[PBE] CaY [Pm-3m]: unit cell volume = 71.52 Å³, number of formula units Z = 1
[r2SCAN] Na3B2Ta2NbO12 [Amm2]: unit-cell volume (40 atoms) = 505.9 Å³